First-principles data

| Crystal | Space group | Case | Method | Cubic-to-harmonic force ratio in percent at classical thermal displacements | Percentage contribution of four-phonon processes to the scattering of heat-carrying phonons | Tunnelling contribution as a percentage of thermal conductivity |
|---|---|---|---|---|---|---|
| Ca2N2F | C2/c | 600 K | DFT-r2SCAN | 28 | 15 | 10 |
| GaCrSnO6 | P42nm | 600 K | r²SCAN+U | 22 | 12 | 27 |
| Zn2Sc2O5 | R3m | at 300 K | DFT-r2SCAN | 18 | 9 | 3 |
| Mg2NiWO6 | R3 | 600 K | r²SCAN+U | 23 | 9 | 16 |
| PbV2O6 | C2/m | 300 K | r²SCAN+rVV10 | 15 | 15 | 18 |
| Ba3ZnTiWO9 | P63mc | 300 K | DFT-r2SCAN | 16 | 9 | 21 |
| Ca2GeB2O7 | P-421m | 300 K | DFT-r2SCAN | 13 | 4 | 7 |
| CdZn4S5 | P3m1 | at 300 K | DFT-r2SCAN | 21 | 20 | 2 |